Computed values

## a-SnO₂, interstitial Mg, mean over sites, Fermi level at the valence band's top, against hcp Mg
r2SCAN results
remark: the same calculation in HSE06 failed its lab check; a learned potential made the glass; only 3 of 6 sites gave a value
formation energy of the 0 charge state: -3.23 eV

## amorphous LaAlO3, interstitial N, mean over sites, Fermi level at the valence band's top, against N2 molecules
HSE06 results
remark: this method failed its lab check; a learned potential made the glass
formation energy of the +1 charge state: 0.93 eV
formation energy of the 0 charge state: 3.15 eV
formation energy of the -1 charge state: 5.83 eV
formation energy of the -2 charge state: 9.28 eV
formation energy of the -3 charge state: 12.11 eV

## a-Al₂HfO₅, substitutional Ga on the Al site, mean over sites, Fermi level at the valence band's top, against α-Ga and fcc Al
r2SCAN results
remark: the same calculation in HSE06 failed its lab check; a learned potential made the glass
formation energy of the +1 charge state: 2.89 eV
formation energy of the 0 charge state: 3.00 eV
formation energy of the -1 charge state: 7.55 eV
formation energy of the -2 charge state: 11.12 eV